Simulation summary

crystal; space group; method; result
MgH₂P₂O₆·4H₂O; P1̄; r2SCAN+rVV10; "unit-cell volume 207.9 Å³; number of formula units Z 1; volume per atom 9.040 Å³"
In₂Al₁₀AsP₇Sb₄; Cm; DFT (r2SCAN); unit cell volume (48 atoms) 1170 Å³
BaRuSi; P4/nmm; DFT (r2SCAN); unit-cell volume (6 atoms) 179.0 Å³
Y₂MgCu₂; Immm; DFT (r2SCAN); cell volume V (10 atoms) 213.9 Å³
In₂NAs; R3m; PET-OMat-S (machine-learned potential); volume of the conventional unit cell (hexagonal axes, 24 atoms) 534.2 Å³
LaLiGa; P6₃/mmc; PET-OMAD-S (machine-learned potential); volume of the unit cell (Z = 2) 133.2 Å³
La₃GaSe₆; Cmc2₁; r2SCAN+rVV10; "unit-cell volume 1169 Å³; number of atoms in the cell 40"
monoclinic Lu₂O₃; -; DFT (PBEsol); "cell volume 380.4 Å³; number of atoms in the cell 30"